Calculated properties

| Formula | Method | Remark | Vibrational entropy at 300 K [k_B per atom] | Energy of zero-point motion [meV/atom] |
|---|---|---|---|---|
| Co-Ni-B glass (21 at.% Ni and 16 at.% B, balance Co) | DFT-r2SCAN | a learned potential made the glass | 3.16 | 45.7 |